Computed values

Compound  Space group  measured  Theory  Result
Ta2GaSb3  P-4m2  -  r2SCAN  energy above hull (E_hull) 91 meV/atom; cohesive energy (E_coh) 4.53 eV/atom; DOS at the Fermi level 0.30 per eV per atom; Sommerfeld constant without mass enhancement 4.20 mJ/(mol K²); ρ_calc 10.83 g/cm³; SOC-corrected formation energy -0.132 eV/atom
monoclinic sodium palladium rhodium oxide (Na3Pd3RhO8)  #12  -  r2SCAN  energy above hull (E_hull) 87 meV/atom; cohesive energy (E_coh) 3.90 eV/atom; DOS at the Fermi level 0.16 per eV per atom; Sommerfeld constant without mass enhancement 5.7 mJ/(mol K²); ρ_calc 5.68 g/cm³
hexagonal Al3IrRhNiZr3  #174  -  r2SCAN  energy above hull (E_hull) 9 meV/atom; cohesive energy (E_coh) 5.88 eV/atom; DOS at the Fermi level 0.45 per eV per atom; Sommerfeld constant without mass enhancement 9.54 mJ/(mol K²); ρ_calc 7.79 g/cm³; SOC-corrected formation energy -0.875 eV/atom
trigonal La2Pd4GaSn intermetallic  #164  -  r2SCAN  energy above hull (E_hull) 48 meV/atom; cohesive energy (E_coh) 4.65 eV/atom; DOS at the Fermi level 0.58 per eV per atom; Sommerfeld constant without mass enhancement 10.88 mJ/(mol K²); ρ_calc 8.65 g/cm³; SOC-corrected formation energy -0.857 eV/atom
tetragonal iron germanide (Fe11Ge5)  #123  -  r2SCAN  energy above hull (E_hull) 113 meV/atom; cohesive energy (E_coh) 4.38 eV/atom; DOS at the Fermi level 0.39 per eV per atom; Sommerfeld constant without mass enhancement 14.7 mJ/(mol K²); ρ_calc 8.06 g/cm³
Pt5Ge  C2/m  -  r2SCAN  energy above hull (E_hull) 16 meV/atom; cohesive energy (E_coh) 5.58 eV/atom; DOS at the Fermi level 0.67 per eV per atom; Sommerfeld constant without mass enhancement 9.42 mJ/(mol K²); ρ_calc 18.93 g/cm³; SOC-corrected formation energy -0.172 eV/atom
monoclinic La6Ni2Ru intermetallic  #14  -  r2SCAN  energy above hull (E_hull) 51 meV/atom; cohesive energy (E_coh) 4.56 eV/atom; DOS at the Fermi level 0.96 per eV per atom; Sommerfeld constant without mass enhancement 20.43 mJ/(mol K²); ρ_calc 6.54 g/cm³
monoclinic PtCu3Zn intermetallic  #12  -  r2SCAN  energy above hull (E_hull) 61 meV/atom; cohesive energy (E_coh) 3.97 eV/atom; DOS at the Fermi level 0.31 per eV per atom; Sommerfeld constant without mass enhancement 3.65 mJ/(mol K²); ρ_calc 11.8 g/cm³; SOC-corrected formation energy -0.194 eV/atom
monoclinic Sc6CO3N2  #12  -  r2SCAN  energy above hull (E_hull) 0.0 meV/atom; cohesive energy (E_coh) 6.74 eV/atom; DOS at the Fermi level 0.22 per eV per atom; Sommerfeld constant without mass enhancement 6.1 mJ/(mol K²); ρ_calc 4.34 g/cm³
hexagonal SrPd2Ga3 intermetallic  #191  -  r2SCAN  energy above hull (E_hull) 61 meV/atom; cohesive energy (E_coh) 3.73 eV/atom; DOS at the Fermi level 0.49 per eV per atom; Sommerfeld constant without mass enhancement 7.02 mJ/(mol K²); ρ_calc 7.58 g/cm³
rhombohedral Pd6PtSn12 intermetallic  #148  -  r2SCAN  energy above hull (E_hull) 69 meV/atom; cohesive energy (E_coh) 3.97 eV/atom; DOS at the Fermi level 0.37 per eV per atom; Sommerfeld constant without mass enhancement 16.7 mJ/(mol K²); ρ_calc 8.34 g/cm³; SOC-corrected formation energy -0.313 eV/atom
rhombohedral CaMgCu17 intermetallic  #160  -  r2SCAN  energy above hull (E_hull) 41 meV/atom; cohesive energy (E_coh) 3.70 eV/atom; DOS at the Fermi level 0.31 per eV per atom; Sommerfeld constant without mass enhancement 14.1 mJ/(mol K²); ρ_calc 7.60 g/cm³
tetragonal Nb2VRh intermetallic  #131  -  r2SCAN  energy above hull (E_hull) 64 meV/atom; cohesive energy (E_coh) 6.01 eV/atom; DOS at the Fermi level 0.78 per eV per atom; Sommerfeld constant without mass enhancement 7.32 mJ/(mol K²); ρ_calc 8.80 g/cm³
monoclinic lanthanum indium germanide (La4InGe)  #11  -  r2SCAN  energy above hull (E_hull) 44 meV/atom; cohesive energy (E_coh) 4.26 eV/atom; DOS at the Fermi level 0.62 per eV per atom; Sommerfeld constant without mass enhancement 8.76 mJ/(mol K²); ρ_calc 6.44 g/cm³
rhombohedral hafnium titanium nitride (Hf12TiN7)  #148  -  r2SCAN  energy above hull (E_hull) 114 meV/atom; cohesive energy (E_coh) 7.04 eV/atom; DOS at the Fermi level 0.56 per eV per atom; Sommerfeld constant without mass enhancement 26.2 mJ/(mol K²); ρ_calc 12.83 g/cm³; SOC-corrected formation energy -1.318 eV/atom
monoclinic zirconium manganese silicide (Zr2Mn3Si4)  #14  -  r2SCAN  energy above hull (E_hull) 17 meV/atom; cohesive energy (E_coh) 5.04 eV/atom; DOS at the Fermi level 0.50 per eV per atom; Sommerfeld constant without mass enhancement 10.71 mJ/(mol K²); ρ_calc 5.73 g/cm³
tetragonal Hf2CuBi3 intermetallic  #115  -  r2SCAN  energy above hull (E_hull) 104 meV/atom; cohesive energy (E_coh) 3.99 eV/atom; DOS at the Fermi level 0.61 per eV per atom; Sommerfeld constant without mass enhancement 8.64 mJ/(mol K²); ρ_calc 12.32 g/cm³; SOC-corrected formation energy -0.063 eV/atom
tetragonal Pt9Zn2Ga intermetallic  #123  -  r2SCAN  energy above hull (E_hull) 11 meV/atom; cohesive energy (E_coh) 5.13 eV/atom; DOS at the Fermi level 0.77 per eV per atom; Sommerfeld constant without mass enhancement 21.8 mJ/(mol K²); ρ_calc 18.26 g/cm³; SOC-corrected formation energy -0.362 eV/atom
orthorhombic Ni2Si (dinickel silicide)  #63  Ni2Si (orthorhombic, Pnma): density 7.51 g/cm³ (calculated from X-ray lattice constants)  r2SCAN  energy above hull (E_hull) 91 meV/atom; cohesive energy (E_coh) 5.10 eV/atom; DOS at the Fermi level 0.55 per eV per atom; Sommerfeld constant without mass enhancement 3.93 mJ/(mol K²); ρ_calc 7.58 g/cm³
Dy2MgSi2  P4/mbm  -  r2SCAN  energy above hull (E_hull) 0.0 meV/atom; DOS at the Fermi level 0.29 per eV per atom; Sommerfeld constant without mass enhancement 3.45 mJ/(mol K²); ρ_calc 6.25 g/cm³
Ca2Ni4ZnAs3  P-4m2  -  r2SCAN  energy above hull (E_hull) 30 meV/atom; cohesive energy (E_coh) 3.96 eV/atom; DOS at the Fermi level 0.56 per eV per atom; Sommerfeld constant without mass enhancement 13.2 mJ/(mol K²); ρ_calc 6.33 g/cm³
orthorhombic CeAu2In4 intermetallic  #62  -  r2SCAN  energy above hull (E_hull) 0.0 meV/atom; cohesive energy (E_coh) 3.44 eV/atom; DOS at the Fermi level 0.34 per eV per atom; Sommerfeld constant without mass enhancement 5.67 mJ/(mol K²); ρ_calc 10.15 g/cm³; SOC-corrected formation energy -0.542 eV/atom
CaLa2Ni6  P6/mmm  -  r2SCAN  energy above hull (E_hull) 45 meV/atom; cohesive energy (E_coh) 4.40 eV/atom; DOS at the Fermi level 0.37 per eV per atom; Sommerfeld constant without mass enhancement 7.74 mJ/(mol K²); ρ_calc 6.63 g/cm³
monoclinic Mg2Ag3Sn intermetallic  #10  -  r2SCAN  energy above hull (E_hull) 53 meV/atom; cohesive energy (E_coh) 2.65 eV/atom; DOS at the Fermi level 0.23 per eV per atom; Sommerfeld constant without mass enhancement 3.18 mJ/(mol K²); ρ_calc 7.13 g/cm³; SOC-corrected formation energy -0.102 eV/atom